DFT results

Ni2Sb3 (P63/mmc)
functional: r2SCAN, intrinsic part, bands filled at 300 K
spin Hall conductivity (r2SCAN): 374 ħ/e S/cm
r2SCAN spin Hall conductivity with spin polarization parallel to the spin current: 73 ħ/e S/cm